* rhombohedral SmSI(0001)/cubic AlP(110) heterojunction: r2SCAN+rVV10 with HSE06 band edges (remark: 4f levels left out) valence band offset of the film with respect to the substrate -0.46 eV, conduction band offset of the film with respect to the substrate 0.45 eV
* monoclinic Sr4SSe3 in P2/c, #13, neutral vacancy on the S sublattice (VS), calculated in a cell of 32 atoms: GGA-PBEsol computed widest band gap in the vicinity of the Fermi level 1.718 eV, computed HOMO-LUMO energy gap ΔE_HL 0.000 eV